DFT results

## AgSnVO5 (C2/c)
r2SCAN with spin–orbit coupling results
remark: The undoped crystal's own electrons and holes change the coefficient by 10 μV/K or more up to 10¹⁸ per cm³ at 900 K, and the second set's often at heavier doping and lower temperature too. Those values hang on the gap, and on giving electrons and holes the same relaxation time. r2SCAN usually makes a gap too narrow. HSE06 gives these bands a gap of 2.76 eV; The holes are so heavy that they may hop rather than move in bands, which the calculation assumes
conductivity-to-relaxation-time ratio (undoped, most conductive direction, 900 K): 0.00088 ×10¹⁸ per Ω m s
relaxation-time-normalized conductivity at 900 K (undoped, second-highest principal value): 0.00087 ×10¹⁸ per Ω m s
undoped σ/τ along the least conducting axis at 900 K: 0.00052 ×10¹⁸ per Ω m s

## Ca3W2N6 (I4/mmm)
r2SCAN with spin–orbit coupling results
remark: The undoped crystal's own electrons and holes change the coefficient by 10 μV/K or more up to 10²¹ per cm³ at 300 K, up to 10²¹ at 600 K and up to 10²¹ at 900 K, and the second set's often at heavier doping and lower temperature too. Those values hang on the overlap, and on giving electrons and holes the same relaxation time. r2SCAN can close a real gap. HSE06 gives these bands no gap
σ/τ at zero doping and T = 300 K: 98 ×10¹⁸ per Ω m s
σ/τ at zero doping and T = 600 K: 98 ×10¹⁸ per Ω m s
σ/τ at zero doping and T = 900 K: 100 ×10¹⁸ per Ω m s

## La3Ga4Cl (I4/mcm)
HSE06 with spin–orbit coupling results
σa/τ (undoped, 300 K): 140 ×10¹⁸ per Ω m s
σa/τ (undoped, 600 K): 140 ×10¹⁸ per Ω m s
σa/τ (undoped, 900 K): 140 ×10¹⁸ per Ω m s
undoped conductivity σ along lattice vector c divided by scattering time τ at 300 K: 190 ×10¹⁸ per Ω m s
undoped conductivity σ along lattice vector c divided by scattering time τ at 600 K: 190 ×10¹⁸ per Ω m s
undoped conductivity σ along lattice vector c divided by scattering time τ at 900 K: 180 ×10¹⁸ per Ω m s

## Cu2O (Pn-3m)
HSE06 with spin–orbit coupling results
σ/τ at zero doping and T = 900 K: 3.4e-05 ×10¹⁸ per Ω m s

## TeS (P1)
HSE06 with spin–orbit coupling results
conductivity-to-relaxation-time ratio (undoped, most conductive direction, 600 K): 2.1e-05 ×10¹⁸ per Ω m s
conductivity-to-relaxation-time ratio (undoped, most conductive direction, 900 K): 0.0030 ×10¹⁸ per Ω m s
relaxation-time-normalized conductivity at 600 K (undoped, second-highest principal value): 1.1e-05 ×10¹⁸ per Ω m s
relaxation-time-normalized conductivity at 900 K (undoped, second-highest principal value): 0.0020 ×10¹⁸ per Ω m s
undoped σ/τ along the least conducting axis at 600 K: 7.8e-06 ×10¹⁸ per Ω m s
undoped σ/τ along the least conducting axis at 900 K: 0.0013 ×10¹⁸ per Ω m s

## Ca3Ga5 (Cmcm)
HSE06 with spin–orbit coupling results
σa/τ (undoped, 300 K): 360 ×10¹⁸ per Ω m s
σa/τ (undoped, 600 K): 350 ×10¹⁸ per Ω m s
σa/τ (undoped, 900 K): 340 ×10¹⁸ per Ω m s
undoped electrical conductivity over relaxation time along the b axis at 300 K: 95 ×10¹⁸ per Ω m s
undoped electrical conductivity over relaxation time along the b axis at 600 K: 96 ×10¹⁸ per Ω m s
undoped electrical conductivity over relaxation time along the b axis at 900 K: 97 ×10¹⁸ per Ω m s

## BaAg2ZrS4 (I222)
r2SCAN with spin–orbit coupling results
σa/τ (undoped, 600 K): 0.00012 ×10¹⁸ per Ω m s
σa/τ (undoped, 900 K): 0.0076 ×10¹⁸ per Ω m s
undoped electrical conductivity over relaxation time along the b axis at 600 K: 8.9e-05 ×10¹⁸ per Ω m s
undoped electrical conductivity over relaxation time along the b axis at 900 K: 0.0059 ×10¹⁸ per Ω m s
undoped conductivity σ along lattice vector c divided by scattering time τ at 600 K: 0.00015 ×10¹⁸ per Ω m s
undoped conductivity σ along lattice vector c divided by scattering time τ at 900 K: 0.0097 ×10¹⁸ per Ω m s

## BaCaMgSbP (Cmc21)
r2SCAN with spin–orbit coupling results
remark: The undoped crystal's own electrons and holes change the coefficient by 10 μV/K or more up to 10¹⁸ per cm³ at 900 K, and the second set's often at heavier doping and lower temperature too. Those values hang on the gap, and on giving electrons and holes the same relaxation time. r2SCAN usually makes a gap too narrow. HSE06 gives these bands a gap of 1.19 eV
σ/τ at zero doping and T = 600 K: 0.00042 ×10¹⁸ per Ω m s
σ/τ at zero doping and T = 900 K: 0.017 ×10¹⁸ per Ω m s

## Cu2ZnSnSe2S2 (Fmm2)
r2SCAN with spin–orbit coupling results
remark: The undoped crystal's own electrons and holes change the coefficient by 10 μV/K or more up to 10¹⁸ per cm³ at 300 K, up to 10¹⁹ at 600 K and up to 10²⁰ at 900 K, and the second set's often at heavier doping and lower temperature too. Those values, of which some even have their sign reversed, hang on the gap, and on giving electrons and holes the same relaxation time. r2SCAN usually makes a gap too narrow. HSE06 gives these bands a gap of 0.82 eV
σ/τ at zero doping and T = 300 K: 0.075 ×10¹⁸ per Ω m s
σ/τ at zero doping and T = 600 K: 0.71 ×10¹⁸ per Ω m s
σ/τ at zero doping and T = 900 K: 2.0 ×10¹⁸ per Ω m s

## α-Mg3Bi2
HSE06 with spin–orbit coupling results
σ/τ at zero doping and T = 300 K: 26 ×10¹⁸ per Ω m s
σ/τ at zero doping and T = 600 K: 29 ×10¹⁸ per Ω m s
σ/τ at zero doping and T = 900 K: 34 ×10¹⁸ per Ω m s

## PrZn3P3 (P63/mmc)
r2SCAN with spin–orbit coupling results
remark: The undoped crystal's own electrons and holes change the coefficient by 10 μV/K or more up to 10¹⁹ per cm³ at 300 K, up to 10²⁰ at 600 K and up to 10²⁰ at 900 K, and the second set's often at heavier doping and lower temperature too. Those values, of which some even have their sign reversed, hang on the gap, and on giving electrons and holes the same relaxation time. r2SCAN usually makes a gap too narrow. In the DFT code and without spin-orbit coupling, HSE06 gives these bands a gap of 0.46 eV
σa/τ (undoped, 300 K): 0.21 ×10¹⁸ per Ω m s
σa/τ (undoped, 600 K): 2.2 ×10¹⁸ per Ω m s
σa/τ (undoped, 900 K): 6.2 ×10¹⁸ per Ω m s

## Sn5Se7 (C2/m)
HSE06 with spin–orbit coupling results
conductivity-to-relaxation-time ratio (undoped, most conductive direction, 300 K): 100 ×10¹⁸ per Ω m s
conductivity-to-relaxation-time ratio (undoped, most conductive direction, 600 K): 120 ×10¹⁸ per Ω m s
conductivity-to-relaxation-time ratio (undoped, most conductive direction, 900 K): 130 ×10¹⁸ per Ω m s

## CaYBiSe4 (P2/m)
r2SCAN with spin–orbit coupling results
conductivity-to-relaxation-time ratio (undoped, most conductive direction, 600 K): 4.1e-05 ×10¹⁸ per Ω m s
conductivity-to-relaxation-time ratio (undoped, most conductive direction, 900 K): 0.0057 ×10¹⁸ per Ω m s
relaxation-time-normalized conductivity at 600 K (undoped, second-highest principal value): 3.7e-05 ×10¹⁸ per Ω m s
relaxation-time-normalized conductivity at 900 K (undoped, second-highest principal value): 0.0048 ×10¹⁸ per Ω m s
undoped σ/τ along the least conducting axis at 600 K: 1.6e-05 ×10¹⁸ per Ω m s
undoped σ/τ along the least conducting axis at 900 K: 0.0017 ×10¹⁸ per Ω m s

## Au2SnF8 (P-1)
r2SCAN with spin–orbit coupling results
remark: The undoped crystal's own electrons and holes change the coefficient by 10 μV/K or more up to 10¹⁸ per cm³ at 900 K, and the second set's often at heavier doping and lower temperature too. Those values hang on the gap, and on giving electrons and holes the same relaxation time. r2SCAN usually makes a gap too narrow. HSE06 gives these bands a gap of 3.03 eV; The holes are so heavy that they may hop rather than move in bands, which the calculation assumes
conductivity-to-relaxation-time ratio (undoped, most conductive direction, 900 K): 0.00042 ×10¹⁸ per Ω m s
relaxation-time-normalized conductivity at 900 K (undoped, second-highest principal value): 9.6e-05 ×10¹⁸ per Ω m s
undoped σ/τ along the least conducting axis at 900 K: 3.1e-05 ×10¹⁸ per Ω m s

## ordered Mg2.5Zn0.5N2 (Pmmn)
r2SCAN with spin–orbit coupling results
σ/τ at zero doping and T = 900 K: 0.0016 ×10¹⁸ per Ω m s

## RuAl2 (I4/mmm)
r2SCAN with spin–orbit coupling results
remark: The undoped crystal's own electrons and holes change the coefficient by 10 μV/K or more up to 10¹⁹ per cm³ at 300 K, up to 10²⁰ at 600 K and up to 10²⁰ at 900 K, and the second set's often at heavier doping and lower temperature too. Those values hang on the overlap, and on giving electrons and holes the same relaxation time. HSE06 gives these bands a gap of 0.45 eV
σ/τ at zero doping and T = 300 K: 6.8 ×10¹⁸ per Ω m s
σ/τ at zero doping and T = 600 K: 15 ×10¹⁸ per Ω m s
σ/τ at zero doping and T = 900 K: 26 ×10¹⁸ per Ω m s